First-principles data

compound  symmetry  system  theory  spectral weight on magnetic ions normalised to the total at the poorer edge of the DMFT energy gap, assigned 0 if there is no gap or a broad band sets it [%]  electronic heat capacity coefficient by DMFT [mJ/(mol K²)]
Fe4Ni2Y9  No. 2  double counting: fixed, bands: r2scan, kelvin: 600  r²SCAN+DMFT at 600 K with a fixed double counting  0.00  80
C2NTi3  No. 164  double counting: fixed, bands: pbesol, kelvin: 600  PBEsol+DMFT at 600 K with a fixed double counting  0.00  3.438
Co2Rh3  P-3m1  double counting: fixed, bands: r2scan, kelvin: 600  r²SCAN+DMFT at 600 K with a fixed double counting  0.00  41.5
A15 PdV3  No. 223  -  PBEsol+DMFT at 600 K with a fixed double counting  0.00  26.8
Hf3N6Ti2  No. 12  double counting: fixed, bands: pbesol, kelvin: 600  PBEsol+DMFT at 600 K with a fixed double counting  0.00  9
Co2NiCu5  R-3m  double counting: fixed, bands: pbesol, kelvin: 600  PBEsol+DMFT at 600 K with a fixed double counting  0.00  90.4
CoGaHf  No. 189  -  PBEsol+DMFT at 600 K with a fixed double counting  0.00  6.69
FeNiY6  No. 11  double counting: fixed, bands: r2scan, kelvin: 600  r²SCAN+DMFT at 600 K with a fixed double counting  0.00  20.8